Calculated properties

Compound	Functional	Valence offset (film less substrate) [eV]	Conduction offset (film less substrate) [eV]
In2Ge2O7(010) (C2/m) on top of CuInS2(101) (I-42d)	r2SCAN+rVV10 with HSE06 band edges	-2.91	-0.225
SrS(100) (Fm-3m) on top of ZnTe(100) (F-43m)	r2SCAN+rVV10 with HSE06 band edges	-1.71	-0.324